First-principles data

Q: What does r²SCAN+rVV10 give for Fd-3m La2Zr2O7(110) grown on Pm-3m K3AuO(110)?
A: The separation work is 0.991 J m⁻², the shortest film–substrate distance is 2.12 Å and the dipole-induced potential shift at the interface is 1.23 eV.

Q: What does r²SCAN+rVV10 give for I4/m Hf5Te4(110) on Fm-3m Th(100)?
A: The separation work is 1.65 J m⁻², the shortest film–substrate distance is 3.11 Å and the work function of Hf5Te4 minus that of Th is -0.04 eV.

Task: estimate the r²SCAN+rVV10 result for Ta(110) on TiAl-ended Ti3AlC(111) (antiperovskite structure).
Answer: ideal work of separation (W_sep) 4.79 J m⁻², min(W_sep, 2γ_metal) 4.79 J m⁻², equilibrium contact angle 48 ° and interfacial separation 2.30 Å

Task: estimate the r²SCAN+rVV10 result for I-42d AgAlTe2(101) grown on P21/m HfSe3(001).
Answer: separation work 0.18 J m⁻², shortest film–substrate distance 2.86 Å and dipole-induced potential shift at the interface 0.02 eV

Q: What does r²SCAN+rVV10 give for Fm-3m Cu(110) grown on R3m InSe(0001), coincidence cell 2 (remark: this method failed a lab check: work of separation)?
A: The separation work is 0.894 J m⁻².

Q: What does r²SCAN+rVV10 give for P4/mmm FeNi(100) grown on F-43m ScNiBi(110) (remark: this method failed a lab check: work of separation)?
A: The separation work is 3.07 J m⁻².

Q: What does r²SCAN+rVV10 give for Fm-3m NaCl(110) grown on P63/mmc MoTe2(0001)?
A: The separation work is 0.24 J m⁻², the shortest film–substrate distance is 3.39 Å and the dipole-induced potential shift at the interface is 0.20 eV.

Q: What does r²SCAN+rVV10 give for P63/mmc AuSn(10-11) grown on Fm-3m PbSe(100) (remark: this method failed a lab check: work of separation)?
A: The separation work is 0.819 J m⁻².